Task: estimate the HSE06 result for GaCl (Fm-3m) (remark: or more).
Answer: least vertical distance from the holes' band to the next, near its edge, in HSE06 3.00 eV